First-principles data

According to the Boltzmann equation for a metal (on r2SCAN's electron-phonon coupling, with PBEsol's spin-orbit correction), BaInSn [P3m1] (spin-orbit: if heavy) has a phonon-limited electrical resistivity at room temperature (r2SCAN, including any spin-orbit correction) of 96.95 μΩ·cm, a phonon contribution to the resistivity at room temperature along the best-conducting axis of 91.50 μΩ·cm, an electrical resistivity anisotropy ratio (max/min) of 1.20, an electron λ_mfp (300 K, r2SCAN, any SOC correction applied) of 3.2 nm, a r2SCAN Drude scattering time τ of electrons at room temperature, including any SOC correction of 5.1 fs and a ρ(300 K) for 8 nm × 8 nm wire (r2SCAN, SOC-corrected where applicable) of 125.6 μΩ·cm.